First-principles data

| Crystal | Symmetry | Theory | Result |
|---|---|---|---|
| AuBiS$_{2}$ | P1, No. 1 | r2SCAN+rVV10 | mean Bader basin volume (Bi) 23.3 Å³; mean Bader basin volume (Au) 24.1 Å³; mean Bader basin volume (S) 27.8 Å³ |
| C$_{20}$H$_{24}$Mo$_{2}$N$_{2}$O$_{8}$ | P-1, No. 2 | r2SCAN+rVV10 | mean Bader basin volume (N) 13.8 Å³; mean Bader basin volume (H) 6.4 Å³; mean Bader basin volume (Mo) 13.6 Å³; mean Bader basin volume (C) 9.4 Å³; mean Bader basin volume (O) 16.0 Å³ |